First-principles data

compound	symmetry	system	theory	remark	ΔEf [eV per atom]
rhombohedral Li8NpO6	R-3, no. 148	-	r2SCAN meta-GGA	-	-2.31
rhombohedral Sr3Ga2O6	R3, no. 146	-	r2SCAN meta-GGA	-	-2.63
tetragonal YSc4	I4/mmm, no. 139	-	r2SCAN meta-GGA	-	0.08
PbRuO3	P21/m	-	HSE06 hybrid DFT	-	-0.91
Y4SnCBi	Cmcm	-	r2SCAN meta-GGA	-	-0.84
Ta2FeCoNi4	Cmmm	-	BEEF-vdW	-	-0.23
corundum-type Mg4Ta2O9	P-3c1, no. 165	-	revPBE+D3	-	-2.81
orthorhombic CsAgHfSe3	Cmcm, no. 63	-	r2SCAN+rVV10	-	-1.22
tetragonal AlCrNbO6	P4_2nm, no. 102	-	r2SCAN+U	-	-2.75
hexagonal Mg3AlB8	P6/mmm, no. 191	-	r2SCAN meta-GGA	-	-0.18
orthorhombic ZnIn2SnO6	Pcca, no. 54	-	r2SCAN+rVV10	-	-1.85
orthorhombic Sc6Pd3LiAg2	Immm, no. 71	-	r2SCAN+D3(BJ)-ATM	-	-0.55
tetragonal Ca2FeCoB2	P-4m2, no. 115	-	r2SCAN meta-GGA	-	-0.22
hexagonal Ba3Ag2Au3	P-62m, no. 189	-	r2SCAN+rVV10	-	-0.56
BaZr0.476Sn0.524O3	Pm-3m, no. 221	random solid solution	r2SCAN meta-GGA	-	-3.02
Ca2OTe	P4/nmm	-	DFT-LDA	doubtful: it includes the strain energy of another functional's geometry	-2.47
monoclinic Th2Mo2C3	C2/m, no. 12	-	r2SCAN meta-GGA	-	-0.38
YAgCl4	P2/m	-	r2SCAN+rVV10	-	-1.98
hexagonal Sc6CuIn2	P-62m, no. 189	-	r2SCAN meta-GGA	-	-0.37
monoclinic BiPTe2I2	Pm, no. 6	-	r2SCAN meta-GGA	doubtful: it includes the strain energy of another functional's geometry	-0.24
cubic ZrTiMoPd	F-43m, no. 216	-	MS-PBEl	-	-0.39
Ba5(BO3)3F	Pnma	-	revPBE+D3	-	-2.91
monoclinic Rb2CdPaSe4	P2/m, no. 10	-	r2SCAN+rVV10	-	-1.38
trigonal YSc2Al3N6	P-3m1, no. 164	-	WC	doubtful: it includes the strain energy of another functional's geometry	-1.80